Simulation summary

We ran PBEsol on TiSiC2 in P3m1 and found that its volume of the unit cell is 184.9 Å³ and its number of atoms in the cell is 16.

When Li3In2 in R-3m is calculated with r2SCAN, the volume of the unit cell (hexagonal axes) is 284.4 Å³ and the number of formula units Z is 3.

We ran r2SCAN on La4PSeS2 in I-4m2 and found that its volume of the unit cell (Z = 2) is 429.6 Å³.

We ran MS2 on Mg2Ga in P63/mmc and found that its volume of the unit cell is 121.6 Å³ and its number of formula units Z is 2.

When Cd2HgSe2Te in P3m1 is calculated with PET-OMAD-S (machine-learned potential), the volume of the unit cell is 181.6 Å³, the number of atoms in the cell is 6 and the volume per atom is 30.26 Å³.

We ran PBEsol on Mg3Ni4Pd2Sb3 in Imm2 and found that its volume of the unit cell is 363.3 Å³ and its number of formula units Z is 2.

We ran r2SCAN+rVV10 on C20H15Br2NO in P-1 and found that its volume of the unit cell is 850.2 Å³ and its number of formula units Z is 2.

We ran SevenNet-l3i5 (machine-learned potential) on B2 PtAl in Pm-3m and found that its volume of the unit cell (2 atoms) is 29.53 Å³.

When GdAg3In2 in R3m is calculated with r2SCAN, the volume of the unit cell (hexagonal axes, 18 atoms) is 390.2 Å³.

When HfTiSSe3 in Pm is calculated with rev-vdW-DF2, the volume of the unit cell is 135.1 Å³ and the number of formula units Z is 1.

When W2S3 in P2_1/m is calculated with SevenNet-l3i5 (machine-learned potential), the volume of the unit cell (10 atoms) is 165.0 Å³ and the volume per atom is 16.50 Å³.

When KLiSnN2 in P-4m2 is calculated with PBE, the volume of the unit cell is 88.23 Å³ and the number of formula units Z is 1.

When ZrSe4 in P4/mcc is calculated with r2SCAN+rVV10, the volume of the unit cell (Z = 2) is 245.2 Å³ and the volume per atom is 24.52 Å³.

When Sr2Ag2PAs in P-6m2 is calculated with PET-MAD-S 1.6+D3(BJ) (machine-learned potential), the volume of the unit cell is 141.1 Å³ and the number of atoms in the cell is 6.

When Ti47In16Sb in Cm is calculated with r2SCAN, the volume of the unit cell is 2351 Å³ and the number of formula units Z is 2.

We ran WC on KSrNb2O6 in P4/mmm and found that its volume of the unit cell (Z = 1) is 128.5 Å³.

When Ba2As in R-3m is calculated with vdW-DF-cx, the volume of the unit cell (hexagonal axes) is 450.6 Å³ and the number of atoms in the cell is 9.

We ran HSE06 on CsGaCdCl6 in P312 and found that its volume of the unit cell is 292.7 Å³ and its number of atoms in the cell is 9.

We ran PET-OMat-S (machine-learned potential) on HfPd3Si4 in Pm and found that its volume of the unit cell (8 atoms) is 130.7 Å³ and its volume per atom is 16.34 Å³.

When Hf2Nb5 in R-3m is calculated with SevenNet-l3i5 (machine-learned potential) (remark: doubtful: it relaxed to a cell whose proportions differ from the given one's by over 8%), the volume of the unit cell (hexagonal axes, Z = 3) is 408.3 Å³.

We ran MACE-MPA-0 (machine-learned potential) on TaNb2N3 in Amm2 and found that its volume of the unit cell is 130.9 Å³ and its number of formula units Z is 2.

We ran PBE on Ho11Mn4Pb9 in Cmmm and found that its volume of the unit cell is 1231 Å³ and its number of formula units Z is 2.

We ran r2SCAN on MnRuSn4 in I422 and found that its volume of the unit cell is 240.5 Å³ and its number of formula units Z is 2.

When MoSi2-type AlAu2 is calculated with LDA, the volume of the unit cell is 95.66 Å³ and the number of formula units Z is 2.